Computed values

Task: estimate the r²SCAN shifted to the HSE06 gap result for orthorhombic Am1 O9 P3 in C222<sub>1</sub>, orthorhombic.
Answer: RI (long-wavelength limit) 1.60, ε<sub>inf</sub> 2.56, index of refraction n for 589 nm light 1.61, Δn (long-wavelength limit) 0.026, optical birefringence at 589 nm 0.027 and Abbe's number 81

Q: What does PBEsol give for Mg2ZnS2Se in Cmc21?
A: The average electron effective mass is 0.21 mₑ.

Task: estimate the r²SCAN+U result for monoclinic Fe1 Li4 O6 Sb1 in C2, monoclinic.
Answer: effective electron mass in the b direction 16 mₑ and electron effective mass at 16° from the a axis 31 mₑ

Q: What does r2SCAN give for hexagonal Ga3 Ir1 Sr2 in P6<sub>3</sub>/mmc, hexagonal?
A: The magnitude of the Ga quadrupole coupling constant is 40.1 MHz and the highest ν<sub>NQR</sub>(Ga) is 20.3 MHz.

Task: estimate the r²SCAN+rVV10 with HSE06 band edges result for a film of trigonal Rb<sub>2</sub>PtC<sub>2</sub> (10-10) on tetragonal CdZnTe<sub>2</sub> (100) [zincblende (110)].
Answer: VBO (Rb<sub>2</sub>PtC<sub>2</sub> − CdZnTe<sub>2</sub>) 1.64 eV and CBO (Rb<sub>2</sub>PtC<sub>2</sub> − CdZnTe<sub>2</sub>) 1.60 eV

Q: What does r²SCAN+rVV10 give for trigonal K2 Mg2 O7 Si2 in P-31m, trigonal?
A: The formation energy per atom is -2.88 eV atom⁻¹.

Q: What does r2SCAN give for BaRuIn4 in Pmma?
A: The C<sub>abs</sub>/V of a small sphere in water (400–700 nm) is 16 μm²/μm³ and the C<sub>abs</sub>/V of a small sphere in water (700–1350 nm) is 5.3 μm²/μm³.

Task: estimate the r2SCAN result for orthorhombic B4 Cr1 in Pnnm, orthorhombic.
Answer: ⟨V<sub>Bader</sub>⟩(Cr) 7.7 Å³ and ⟨V<sub>Bader</sub>⟩(B) 7.2 Å³

Q: What does r²SCAN+rVV10 give for monoclinic Cs2 Mg1 Se6 U2 in C2/m, monoclinic?
A: The 6d-projected local density of states at the Fermi level per eV per uranium atom is 0.056, the 5f-projected local density of states at the Fermi level per eV per uranium atom is 1.04 and the 4p-projected local density of states at the Fermi level per eV per selenium atom is 0.047.

Q: What does PBEsol+DMFT at 600 K with a fixed double counting give for orthorhombic Al1 Co3 Fe2 in Cmmm, orthorhombic (double counting: fixed, bands: pbesol, kelvin: 600)?
A: The magnetic-ion PDOS normalized to the total DOS at the poorer DMFT gap edge (0 when the gap is absent or determined by a wide band) is 0.00 %.

Task: estimate the dielectric-dependent PBE0 result for amorphous Si0.9Mg0.1O1.9 on InSb (remark: a learned potential made the glass; this method failed its lab check).
Answer: calculated insulator band gap 8.869 eV

Task: estimate the r²SCAN+rVV10 result for cubic K3 S3 Sb1 in P2<sub>1</sub>3, cubic.
Answer: formation energy per atom -1.17 eV atom⁻¹